According to r²SCAN+rVV10, kullerudite (nickel diselenide) has a conventional cell volume (Z = 2) of 110.1 Å³.

At the r²SCAN+U level, the lithium lead nickel oxide Li$_2$PbNiO$_4$ in Imma, no. 74 shows a conventional cell volume (Z = 4) of 333.8 Å³ and a volume per atom of 10.43 Å³.

According to PBEsol, the In-Au-Sn compound In$_2$AuSn$_2$ in P3m1, no. 156 has a conventional cell volume (5 atoms) of 127.9 Å³ and a volume per atom of 25.58 Å³.

According to r²SCAN+rVV10, the manganese tungsten selenide MnW$_5$Se$_{12}$ in P$\bar{6}$2m, no. 189 has a conventional cell volume (18 atoms) of 370.1 Å³.

At the r²SCAN level, the cadmium manganese telluride CdMnTe$_2$ in R3m, no. 160 (remark: not the ground state) shows a conventional cell volume (hexagonal axes) of 404.4 Å³ and a number of formula units Z of 3.

At the MACE-MPA-0 (machine-learned potential) level, the Ag-Cu-Ni-Sn compound Ag$_3$Cu$_2$NiSn$_2$ in R3m, no. 160 shows a conventional cell volume (hexagonal axes) of 402.5 Å³ and a number of formula units Z of 3.

According to LAK, Ti$_3$Ir$_2$PdGaAl$_2$ in Amm2, no. 38 has a conventional cell volume (Z = 2) of 280.8 Å³.

At the PBE+D3(BJ) level, the gallium aluminum telluride Ga$_5$Al$_3$Te$_8$ in P3m1, no. 156 shows a conventional cell volume of 480.9 Å³ and a number of atoms in the cell of 16.